First-principles data

We ran r²SCAN on La1 Mg6 Sn6 (space group Immm) and found that its E$_{hull}$ is 108 meV/atom, its E$_{coh}$ is 2.84 eV atom⁻¹, its density of states at the Fermi energy is 0.34 per eV per atom, its bare Sommerfeld coefficient is 10.4 mJ/(mol K²), its volumetric mass density is 5.10 g/cm³ and its E$_{form}$ (SOC) is -0.246 eV atom⁻¹.
When Cd1 Dy1 Ni4 (space group F-43m) is calculated with r²SCAN, the E$_{hull}$ is 0.0 meV/atom, the density of states at the Fermi energy is 0.51 per eV per atom, the bare Sommerfeld coefficient is 7.14 mJ/(mol K²), the volumetric mass density is 10.07 g/cm³ and the net magnetisation without the 4f contribution is 0.62 μB per formula unit.
When Rb2CrCl4 (space group I4/mmm) is calculated with r2SCAN+U+rVV10, the E$_{hull}$ is 11 meV/atom, the density of states at the Fermi energy is 0.10 per eV per atom, the bare Sommerfeld coefficient is 1.68 mJ/(mol K²) and the volumetric mass density is 3.06 g/cm³. In the lab, Rb2CrCl4 (phase not stated) shows a density of 2.91 g/cm³.
We ran r²SCAN on Au1 Ca2 Pt2 (space group Immm) and found that its E$_{hull}$ is 10 meV/atom, its E$_{coh}$ is 4.74 eV atom⁻¹, its density of states at the Fermi energy is 0.33 per eV per atom, its bare Sommerfeld coefficient is 3.85 mJ/(mol K²), its volumetric mass density is 10.34 g/cm³ and its E$_{form}$ (SOC) is -0.920 eV atom⁻¹.